First-principles data

Formula, Symmetry, System, experiment, Functional, Remark, Result
"P63/mmc TaS2(0001) on Pm-3m ScF3(110), fit 3", -, -, -, r2SCAN+rVV10, -, closest atomic contact across the interface 2.88 Å; interfacial dipole energy -1.40 eV
YNiSi, P63/mmc, -, -, PET-OMat-S (machine-learned potential), -, mean atomic volume 18.2 Å³ per atom
P in place of Ge or Si at the interface of NiSi0.5Ge0.5(010) on Si0.5Ge0.5(001), -, 1.62×10¹⁴ per cm², -, r²SCAN, an idealized interface; this method failed its lab check, "relative energy when substituting for Si in the first NiSi0.5Ge0.5 atomic layer (main interface site = 0) 0.24 eV; energy difference ΔE (Ge site in the 2nd NiSi0.5Ge0.5 atomic plane minus main interfacial site) 0.00 eV; E(Ge site, NiSi0.5Ge0.5 atomic layer 3) − E(main interface site) 0.40 eV; substitutional impurity energy on the germanium site in the bulk region of NiSi0.5Ge0.5, referenced to the principal interface site 0.32 eV"
As8Se3, R-3m, -, -, r2SCAN+rVV10, -, smallest arsenic–arsenic separation d_min 2.51 Å; first-neighbor distance r(As–Se) 2.61 Å
Ag2BeGeO4, I-4, -, -, DD-r2SCANH, -, calculated lowest direct bandgap 3.409 eV
Ca2Ta2O7(100) covered by Zr3GeO8(001), -, -, -, r2SCAN+rVV10, -, closest atomic contact across the interface 2.00 Å; interfacial dipole energy -0.959 eV
Sr2EuTaO6, R-3, -, -, r2SCAN shifted to the HSE06 gap, -, ordinary-ray index of refraction at a wavelength of 589 nm 1.94; nc(589 nm) 1.92
"WSi2/Si(111), with In segregated at the interface", -, -, -, r²SCAN, -, interface energy 1.66 J/m^2
MAX-phase GaMo2C, -, "(10-10)-oriented surface, 5.3 Å film", -, r²SCAN, -, surface energy σ 2.46 J/m^2
Al3AgBa2, Cm, -, -, r²SCAN, -, bare intraband plasma frequency ħω_p 3.08 eV; minimum unscreened ħω_p over polarizations 1.86 eV; ħω of the lowest plasmon 9.98 eV; total solar absorptance of an opaque surface 48 %; visible transmittance T_vis at a film thickness of 10 nm 31 %; width of the hyperbolic region 0.00 eV
ZrLuSbO6, P312, -, -, vdW-DF2, -, C33 156.9 GPa; C44 79.61 GPa; Poisson's ratio (Hill) 0.279; longitudinal wave speed cL in a polycrystal 5.985 km/s; aggregate shear-wave velocity VS 3.313 km/s; θD from elastic constants 457.2 K
RaCoCm2S5, I4/mcm, -, -, r²SCAN, -, distance to the convex hull 12 meV atom⁻¹; crystal binding energy relative to isolated atoms 5.08 eV atom⁻¹; ρ_calc 7.50 g cm⁻³; total magnetic moment 0.00 μB per formula unit; ΔHf (incl. SOC) -1.893 eV atom⁻¹
Y2BaO4, Cmcm, -, -, r²SCAN, -, Vzz(Ba) -6.23 ×10²¹ V/m²; asymmetry parameter η of the Ba EFG tensor 0.76; abs(CQ) for Ba 35.6 MHz; highest-frequency Ba NQR line 19.4 MHz; Vzz(Y) -7.53 ×10²¹ V/m²; asymmetry parameter η of the Y EFG tensor 0.98
Cs2USb2S6, C2/m, -, -, r2SCAN+rVV10, -, Vzz(Cs) -2.84 ×10²¹ V/m²; asymmetry parameter η of the Cs EFG tensor 0.44; abs(CQ) for Cs 0.235 MHz; highest-frequency Cs NQR line 0.049 MHz; Vzz(U) -1.75 ×10²¹ V/m²; asymmetry parameter η of the U EFG tensor 0.91
PtCaSbO6, P-31c, -, -, r²SCAN, "may be too low, without LO-TO splitting", maximum phonon wavenumber 670 cm-1
LuY3Cu4Ge2Si2, Cmcm, -, -, r2SCAN+rVV10, -, net spin moment 0.00 Bohr magnetons per atom
Cu2GeTe3, Cc, -, Cu2GeTe3 (phase not stated): density 5.92 g/cm³, r²SCAN, -, ρ_calc 6.015 g cm⁻³; mean NN distance 2.564 Å; unit-cell parameter a 7.312 Å; b-axis length 12.69 Å; c-axis length 7.349 Å; cell angle beta (conventional cell) 109.4 degrees
MnCrAs2, Pmma, -, -, r²SCAN, -, net spin moment 1.72 Bohr magnetons per atom
AgNiY2, P21/m, -, -, r²SCAN, -, "optical dielectric constant (real part, 633 nm) -5.7; absorptive part ε2 of the complex permittivity for 633 nm light 17"
RuCa2B10, Pbam, -, -, r²SCAN, -, abs(CQ) for Ru 250 MHz; highest-frequency Ru NQR line 73.9 MHz
Hf3Sr2O8, C2/m, "Nb substitutional on Hf, site 4h at 0 0.26 0.5", -, DD-RSH-CAM, -, E(1+/0) - E_VBM 4.82 eV; donor ionization energy (1+/0) 2.82 eV; acceptor ionization energy (0/1-) 5.79 eV; E_CBM - E(0/1-) 1.85 eV; E(1-/2-) - E_VBM 6.70 eV; E_CBM - E(1-/2-) 0.93 eV
Mg5Te4S, I-4m2, valence-band holes, -, r2SCAN + SOC, -, maximum PF/τ at 300 K with a Seebeck coefficient of at least 100 μV/K in magnitude 6.1 ×10¹⁰ W/(m K² s)
VYN2, R-3m, -, -, SG4, -, density of states within about 0.2 eV of the Fermi energy 0.494 states/eV per atom; mean magnitude of the group velocity on the Fermi surface 2.956 10⁵ m/s
MgSiO3 post-perovskite, Cmcm, holes, -, HSE06 + SOC, -, Seebeck coefficient at 900 K and a carrier concentration of 1e+18 cm⁻³ 896 μV K⁻¹; Seebeck coefficient at 900 K and a carrier concentration of 1e+19 cm⁻³ 698 μV K⁻¹; Seebeck coefficient at 900 K and a carrier concentration of 1e+20 cm⁻³ 499 μV K⁻¹; Seebeck coefficient at 900 K and a carrier concentration of 1e+21 cm⁻³ 302 μV K⁻¹